Calculated properties

According to DFT-r2SCAN, the Ti-Ag compound Ti2Ag (I4/mmm, #139) (uniaxial strain ∥ [100]: -1%) (remark: without LO-TO splitting) has a highest zone-center phonon frequency of 295 cm⁻¹.

At the r2SCAN with spin–orbit coupling level, the Fe-Co compound Fe3Co (R-3m, #166) shows an orbital moments (spins along c, Co) of 0.065 μB and an orbital moments (spins along a, Co) of 0.070 μB.